First-principles data

LaCu2Sn [Pmmn] by r²SCAN → interband ε2 (3 eV) 12, interband ε2 (5 eV) 9.0
RbV4O10 [P21/m], (001) surface by r²SCAN → surface energy 0.11 J/m²
Cu3PO4 [P-43m], holes by HSE06 + SOC → highest power factor over relaxation time (300 K) 16 ×10¹⁰ W/(m K² s), highest power factor over relaxation time (600 K) 37 ×10¹⁰ W/(m K² s), highest power factor over relaxation time (900 K) 46 ×10¹⁰ W/(m K² s)
InSiS3 [P-31m], biaxial ε_∥ = -0.5%, (0001) plane by vdW-DF3-opt2 → lowest optical phonon at the zone centre (negative if imaginary) 46.74 cm⁻¹
Hf2RuRh [Fm-3m] by TM → volume 16.8 Å³ per atom
Na6Pb3P4S16 [R3m] by r2SCAN shifted to the HSE06 gap → refractive index at 589 nm (across c) 2.45, refractive index at 589 nm (along c) 2.37
Ca2Y4Sb3N2 [I4/mmm] by r2SCAN+rVV10 → mean interband ε2 from 800 to 2500 nm 5.5
MgZrIn2 [I4/mmm] by r²SCAN → mean interband ε2 from 800 to 2500 nm 26
VRh2Cu [P4/mmm] by r²SCAN → interband ε2 (3 eV) 22, interband ε2 (5 eV) 7.1
Ca2ScOsO6 [P21/c] by r²SCAN → volume 11.9 Å³ per atom
RbBiMo2O8 [P-3m1] by r²SCAN → magnetic moment 0.00 μB per atom
interfacial Ga-site Si in the InAs/GaSb(001) heterostructure, 1.33×10¹⁴ cm⁻² by HSE → segregation energy (from the interior of GaSb) -0.04 eV
TiGe2O6 [C2/c] by r²SCAN → volume 12.9 Å³ per atom
U4RhGa12 [Im-3m] by r²SCAN → mean Bader basin volume (U) 21.4 Å³, mean Bader basin volume (Rh) 19.8 Å³, mean Bader basin volume (Ga) 17.6 Å³
LaPdIn5 [P4/mmm] by r²SCAN → states at the Fermi level per eV per atom of its element (La 5d) 0.52, states at the Fermi level per eV per atom of its element (La 4f) 0.17, states at the Fermi level per eV per atom of its element (Pd 4d) 0.20, states at the Fermi level per eV per atom of its element (In 5s) 0.080, states at the Fermi level per eV per atom of its element (In 5p) 0.30
Tl2MgCdBr6 [R-3] by r2SCAN+rVV10 → field gradient Vzz (Cd) 1.33 ×10²¹ V/m², field gradient's asymmetry (Cd) 0.00, field gradient Vzz (Br) 19.1 ×10²¹ V/m², field gradient's asymmetry (Br) 0.14, quadrupole coupling size (Br) 142 MHz, highest NQR line (Br) 71.4 MHz
SrPb5Te6 [P-31m] by r²SCAN → formation energy -0.72 eV per atom
UP2S7 [Fddd] by r2SCAN+rVV10 → hole mass (along c) 3.1 m_e, hole mass (along b) 3.6 m_e, hole mass (along a) 5.3 m_e
Ti2Ta4C3As3 [C2/c] by r²SCAN → formation energy -0.84 eV per atom
Ac2HgO2S2 [P-3m1] by r2SCAN+rVV10 → electron effective mass 0.50 electron masses
fluorite-type AuAl2, +4.5% shear deformation between [001] and [110] by HSE → density of states within about 0.2 eV of the Fermi level 0.258 states/eV per atom, mean Fermi velocity 12.39 10⁵ m/s
alpha-Hf by r²SCAN → compliances at 0 K (S11 + S12) 4.51 1/TPa, compliances at 0 K (S13) -1.43 1/TPa, compliances at 0 K (S33) 5.83 1/TPa
Mg2Ir3P [R-3m] by r²SCAN → reflectance (450 nm) 59 %, reflectance (550 nm) 56 %, reflectance (633 nm) 60 %, reflectance (650 nm) 60 %
B6P(0001) covered by Fe(110), lattice match 3 by r2SCAN+rVV10 (remark: this method failed a lab check: work of separation) → work of separation 4.21 J/m²